Calculated properties

TASK gives Sn₂Se₃S [C2] a calculated band gap of 2.5 eV.
r2SCAN+rVV10 predicts that Ca₃SbBO₃ [P6₃/mmc] has a calculated band gap of 2.5 eV.
r2SCAN+U+rVV10 gives Co₂PoO₃Cl₂ [P2₁/m] a calculated band gap of 3.0 eV.
r²SCAN predicts that Cu₂ZnGeO₄ [P2/m] has a calculated band gap of 0.9 eV.
HSE predicts that Al₂Te₂Se [Cmc2₁] has a calculated band gap of 1.6 eV.
HSE predicts that Ba₃Si₂B₆O₁₆ [P1̄] has a calculated band gap of 7.5 eV.
HSE predicts that TiRuO₄ (titanium ruthenium oxide) [I4₁/a] has a calculated band gap of 1.7 eV.
r²SCAN predicts that NaZnGe [Imm2] has a calculated band gap of 0.0 eV.
LAK gives HfV₂C₃ (hafnium vanadium carbide) [P3̄m1] a calculated band gap of 0.0 eV.
HSE gives CdMg₂ZnSeTe₃ [Amm2] a calculated band gap of 1.6 eV.
HSE predicts that CsK₂InBr₆ (cesium potassium indium bromide) [R3] has a calculated band gap of 4.1 eV.
r²SCAN gives rutile-type VF₂ a calculated band gap of 2.1 eV.